* CoF3 (C2/m): r2SCAN+U unit cell volume (32 atoms) 531.5 Å³
* ordered In0.5Ga0.5P0.75As0.25 (Pm): GGA-PBEsol unit cell volume (8 atoms) 186.1 Å³